[r²SCAN+U] FeHfO6Sb (space group P4_2nm), for T = 600 K: lattice contribution to the thermal conductivity along a within one grain of size 100 nm = 4.3 W/m·K, single-grain lattice thermal conductivity κl (b axis, 100 nm grain) = 4.3 W/m·K, lattice thermal conductivity along the c axis within a single 100 nm grain = 3.7 W/m·K
[r²SCAN+U] NiO10U3 (space group P-1), for T = 600 K: lattice contribution to the thermal conductivity along a within one grain of size 100 nm = 2.2 W/m·K, single-grain lattice thermal conductivity κl (b axis, 100 nm grain) = 2.4 W/m·K, lattice thermal conductivity along the c axis within a single 100 nm grain = 2.0 W/m·K
[r²SCAN] lutetium oxysulfide (Lu2O2S) (space group P-3m1), for T = 600 K: lattice contribution to the thermal conductivity along a within one grain of size 100 nm = 5.6 W/m·K, single-grain lattice thermal conductivity κl (b axis, 100 nm grain) = 5.6 W/m·K, lattice thermal conductivity along the c axis within a single 100 nm grain = 2.9 W/m·K
[r²SCAN] As2Be (space group C2/c), for T = 300 K: lattice contribution to the thermal conductivity along a within one grain of size 100 nm = 16 W/m·K, single-grain lattice thermal conductivity κl (b axis, 100 nm grain) = 14 W/m·K, lattice thermal conductivity along the c axis within a single 100 nm grain = 10 W/m·K
[r²SCAN] B2Ge2O8Sr (space group Pnma), for T = 300 K: lattice contribution to the thermal conductivity along a within one grain of size 100 nm = 2.2 W/m·K, single-grain lattice thermal conductivity κl (b axis, 100 nm grain) = 2.6 W/m·K, lattice thermal conductivity along the c axis within a single 100 nm grain = 1.9 W/m·K
[r²SCAN] Dy3GaNiSe7 (space group P6_3), for T = 300 K: lattice contribution to the thermal conductivity along a within one grain of size 100 nm = 0.67 W/m·K, single-grain lattice thermal conductivity κl (b axis, 100 nm grain) = 0.67 W/m·K, lattice thermal conductivity along the c axis within a single 100 nm grain = 0.97 W/m·K
[r²SCAN+U] O6TiV2 (space group Cm), for T = 600 K: lattice contribution to the thermal conductivity along a within one grain of size 100 nm = 2.5 W/m·K, single-grain lattice thermal conductivity κl (b axis, 100 nm grain) = 4.1 W/m·K, lattice thermal conductivity along the c axis within a single 100 nm grain = 3.7 W/m·K
[r²SCAN+rVV10] Sr2CaS3 (space group P-3m1), at 300 K: lattice contribution to the thermal conductivity along a within one grain of size 100 nm = 5.8 W/m·K, single-grain lattice thermal conductivity κl (b axis, 100 nm grain) = 5.8 W/m·K, lattice thermal conductivity along the c axis within a single 100 nm grain = 4.0 W/m·K
[r²SCAN] S5Sm2U (space group Pnma), for T = 600 K: lattice contribution to the thermal conductivity along a within one grain of size 100 nm = 0.91 W/m·K, single-grain lattice thermal conductivity κl (b axis, 100 nm grain) = 1.1 W/m·K, lattice thermal conductivity along the c axis within a single 100 nm grain = 1.0 W/m·K
[r²SCAN+rVV10] AsBa2BiZn (space group P2_1/m), for T = 300 K: lattice contribution to the thermal conductivity along a within one grain of size 100 nm = 0.54 W/m·K, single-grain lattice thermal conductivity κl (b axis, 100 nm grain) = 1.6 W/m·K, lattice thermal conductivity along the c axis within a single 100 nm grain = 0.66 W/m·K
[r²SCAN] OSbYZn (space group P4/nmm), for T = 600 K: lattice contribution to the thermal conductivity along a within one grain of size 100 nm = 1.6 W/m·K, single-grain lattice thermal conductivity κl (b axis, 100 nm grain) = 1.6 W/m·K, lattice thermal conductivity along the c axis within a single 100 nm grain = 0.59 W/m·K
[r²SCAN] Li2O2Pd (space group Immm), for T = 600 K: lattice contribution to the thermal conductivity along a within one grain of size 100 nm = 12 W/m·K, single-grain lattice thermal conductivity κl (b axis, 100 nm grain) = 4.0 W/m·K, lattice thermal conductivity along the c axis within a single 100 nm grain = 4.3 W/m·K
[r²SCAN] O6PdSr4 (space group R-3c), for T = 600 K: lattice contribution to the thermal conductivity along a within one grain of size 100 nm = 1.7 W/m·K, single-grain lattice thermal conductivity κl (b axis, 100 nm grain) = 1.7 W/m·K, lattice thermal conductivity along the c axis within a single 100 nm grain = 2.1 W/m·K
[r²SCAN] As2Mg (space group I4_122), for T = 600 K: lattice contribution to the thermal conductivity along a within one grain of size 100 nm = 1.9 W/m·K, single-grain lattice thermal conductivity κl (b axis, 100 nm grain) = 1.9 W/m·K, lattice thermal conductivity along the c axis within a single 100 nm grain = 3.2 W/m·K
[r²SCAN+U] CoF6MgNi (space group P-31c), for T = 300 K: lattice contribution to the thermal conductivity along a within one grain of size 100 nm = 6.0 W/m·K, single-grain lattice thermal conductivity κl (b axis, 100 nm grain) = 6.0 W/m·K, lattice thermal conductivity along the c axis within a single 100 nm grain = 5.4 W/m·K
[r²SCAN+rVV10] Gd2GeI2 (space group P-3m1), at 600 K: lattice contribution to the thermal conductivity along a within one grain of size 100 nm = 2.6 W/m·K, single-grain lattice thermal conductivity κl (b axis, 100 nm grain) = 2.6 W/m·K, lattice thermal conductivity along the c axis within a single 100 nm grain = 0.29 W/m·K
[r²SCAN] FePS (space group P2_1/c), for T = 600 K: lattice contribution to the thermal conductivity along a within one grain of size 100 nm = 20 W/m·K, single-grain lattice thermal conductivity κl (b axis, 100 nm grain) = 21 W/m·K, lattice thermal conductivity along the c axis within a single 100 nm grain = 21 W/m·K
[r²SCAN] SrSe2O5 (space group P-1), at 300 K: lattice contribution to the thermal conductivity along a within one grain of size 100 nm = 1.2 W/m·K, single-grain lattice thermal conductivity κl (b axis, 100 nm grain) = 1.0 W/m·K, lattice thermal conductivity along the c axis within a single 100 nm grain = 0.88 W/m·K
[r²SCAN+U] manganese hexafluorozirconate (MnZrF6) (space group R-3), for T = 300 K: lattice contribution to the thermal conductivity along a within one grain of size 100 nm = 1.4 W/m·K, single-grain lattice thermal conductivity κl (b axis, 100 nm grain) = 1.4 W/m·K, lattice thermal conductivity along the c axis within a single 100 nm grain = 1.6 W/m·K
[r²SCAN+U] manganese selenate (MnSeO4) (space group Cmcm), for T = 600 K: lattice contribution to the thermal conductivity along a within one grain of size 100 nm = 2.5 W/m·K, single-grain lattice thermal conductivity κl (b axis, 100 nm grain) = 1.6 W/m·K, lattice thermal conductivity along the c axis within a single 100 nm grain = 2.0 W/m·K
[r²SCAN+rVV10] Hg2MgTe3 (space group Cc), for T = 300 K: lattice contribution to the thermal conductivity along a within one grain of size 100 nm = 0.33 W/m·K, single-grain lattice thermal conductivity κl (b axis, 100 nm grain) = 0.31 W/m·K, lattice thermal conductivity along the c axis within a single 100 nm grain = 0.38 W/m·K
[r²SCAN] IrPSe (space group Pca21), at 600 K: lattice contribution to the thermal conductivity along a within one grain of size 100 nm = 9.5 W/m·K, single-grain lattice thermal conductivity κl (b axis, 100 nm grain) = 7.6 W/m·K, lattice thermal conductivity along the c axis within a single 100 nm grain = 9.9 W/m·K
[r²SCAN+U] Ca2NiWO6 (space group P21/c), at 300 K: lattice contribution to the thermal conductivity along a within one grain of size 100 nm = 3.7 W/m·K, single-grain lattice thermal conductivity κl (b axis, 100 nm grain) = 3.4 W/m·K, lattice thermal conductivity along the c axis within a single 100 nm grain = 3.8 W/m·K
[r²SCAN+U] GaMnO5Y (space group Pbam), for T = 600 K: lattice contribution to the thermal conductivity along a within one grain of size 100 nm = 3.0 W/m·K, single-grain lattice thermal conductivity κl (b axis, 100 nm grain) = 4.1 W/m·K, lattice thermal conductivity along the c axis within a single 100 nm grain = 5.2 W/m·K